r²SCAN run on Pt₄MnCa₂Ge₃ (P-4m2) finished: states at the Fermi level per eV per atom of its element (Ca 3d) = 0.38, states at the Fermi level per eV per atom of its element (Mn 3d) = 0.36, states at the Fermi level per eV per atom of its element (Pt 5d) = 0.39, states at the Fermi level per eV per atom of its element (Ge 4s) = 0.049, states at the Fermi level per eV per atom of its element (Ge 4p) = 0.55
r²SCAN run on NpMg₂Na₃S₆ (C2/m) finished: electron density of states mass = 7.7 m_e, effective density of conduction states at 300 K = 5.4e+20 per cm³, distance to the next conduction band of its spin = 0.00 eV, hole mass = 6.9 m_e, hole density of states mass = 7.4 m_e, effective density of valence states at 300 K = 5e+20 per cm³
r²SCAN+U run on maricite-type VMnAgO₄ finished: mean on site force constant (Ag) = 62 N/m, mean on site force constant (Mn) = 116 N/m, mean on site force constant (V) = 708 N/m, mean on site force constant (O) = 210 N/m
HSE06+D3 run on SnGeTeS (R3m) finished: theoretical least direct gap = 0.63 eV, density = 5.65 g/cm³, energy above competing phases = 63 meV/atom
HSE06 run on K3MnCr2Se6 (C2/m) finished: theoretical band gap = 0.35 eV
r²SCAN run on Sr2CoZnN (P4/mmm), (110) surface, ending in half a plane of Sr over CoZnN finished: surface energy = 0.86 J/m2
HISS run on CuV (P4/mmm), on the lattice of VNi finished: theoretical band gap = 0.00 eV
r²SCAN run on CoFeYGe₂ (I-4m2) finished: energy above hull = 45 meV/atom, cohesive energy = 4.73 eV/atom, density = 7.06 g/cm³
HSE06 run on melt-quenched amorphous TeO (atomic ratio Te:O = 33.3:66.7), Al_Te defect, mean over sites (remark: this method missed its lab check; a learned potential made the glass; only 1 of 6 sites gave a value) finished: vertical level above valence band (charge 0 to -1) = 2.65 eV, vertical level below conduction band (charge 0 to -1) = 1.26 eV
HSE06 run on IrFe4Ru4 (I4/mmm) finished: density of states within about 0.4 eV of the Fermi level = 0.553 states/eV per atom, spin polarisation near the Fermi level = -0.32 %, largest spin moment on one atom = 3.293 μB
LDA run on K2NiF4-type FeSr₂O₄, spins 90° spiral finished: net moment = 0.00 μB/atom
r²SCAN with spin–orbit coupling run on Y₃SbO₇ (Cmcm), electrons finished: Seebeck coefficient at 300 K (doping 1e+18 per cm³) = -423 μV/K, Seebeck coefficient at 300 K (doping 1e+19 per cm³) = -231 μV/K, Seebeck coefficient at 300 K (doping 1e+20 per cm³) = -79 μV/K, Seebeck coefficient at 300 K (doping 1e+21 per cm³) = -21 μV/K
r²SCAN run on Co0.5Fe0.5Al (Pm-3m), random alloy finished: volume = 11.7 Å³/atom
r²SCAN run on AlZn₄Ca₂Ge₃ (P-4m2) finished: quadrupole coupling size (Al) = 11.4 MHz, highest NQR line (Al) = 3.41 MHz
r²SCAN shifted to the HSE06 gap run on AgAl₂O₆P (C2/c) finished: refractive index at long wavelengths = 1.66, electronic permittivity = 2.75, refractive index at 589 nm = 1.67, birefringence at long wavelengths = 0.028, birefringence at 589 nm = 0.029, Abbe number = 66
r²SCAN with HSE06 band edges run on AlScLa₂O₆ (P2₁/c), Mg_Sc defect finished: emission width at 300 K (electron capture at charge 0) = 0.58 eV
LDA run on CuAg₂SbSe₄ (I-42m) finished: density of states within about 0.4 eV of the Fermi level = 0.378 states/eV per atom
r²SCAN run on ordered Al₀.₂₅In₀.₁₂₅Ga₀.₆₂₅As₀.₈₇₅Sb₀.₁₂₅ (Pm), +1% uniaxial strain along [001] finished: longest distance from Ga to its first shell of neighbours = 2.522 Å, mean transverse strain = -0.193 %
GGA-PBEsol run on WCaO₄ (I4₁/a), +2% biaxial strain in the (100) plane finished: energy relative to the unstrained cell = 3.118 meV/atom, mean in-plane stress, positive in tension = 2.209 GPa
r²SCAN with spin–orbit coupling run on BiLuO₄ (P2₁/c), holes (remark: The undoped crystal's own electrons and holes change the coefficient by 10 μV/K or more up to 10¹⁹ per cm³ at 900 K, and the second set's often at heavier doping and lower temperature too. Those values, of which some even have their sign reversed, hang on the gap, and on giving electrons and holes the same relaxation time. r2SCAN usually makes a gap too narrow. HSE06 gives these bands a gap of 2.15 eV; The holes are so heavy that they may hop rather than move in bands, which the calculation assumes) finished: Seebeck coefficient at 900 K (doping 1e+18 per cm³) = -158 μV/K, Seebeck coefficient at 900 K (doping 1e+19 per cm³) = 622 μV/K, Seebeck coefficient at 900 K (doping 1e+20 per cm³) = 454 μV/K, Seebeck coefficient at 900 K (doping 1e+21 per cm³) = 258 μV/K
LDA run on ordered AlP₀.₂₅As₀.₇₅ (I-42m) finished: elastic constant C13 = 59.86 GPa, elastic constant C33 = 117.5 GPa, elastic constant C44 = 55.56 GPa, Poisson's ratio (Hill average) = 0.271, Vickers hardness (empirical estimate) = 6.449 GPa, longitudinal speed of sound in a polycrystal = 6.262 km/s
r²SCAN+rVV10 with HSE06 band edges run on InAgSeS (Cc), V_S defect, in the growth that favours it most finished: formation energy with Fermi level at valence band top (charge +2) = 1.11 eV, formation energy with Fermi level at valence band top (charge 0) = 1.46 eV, formation energy with Fermi level at valence band top (charge -1) = 2.81 eV, formation energy with Fermi level at valence band top (charge -2) = 4.52 eV
r²SCAN run on Pb₂Li₂S₃(111) slab (C2/m) finished: surface energy = 0.26 J/m2
r²SCAN run on ZrMgO₃ (R-3) finished: electrons per atom (filled shells, Zr 4d) = 1.8, band centre from the valence band top (filled shells, Zr 4d) = -2.55 eV, electrons per atom (filled shells, O 2p) = 5.1, band centre from the valence band top (filled shells, O 2p) = -1.57 eV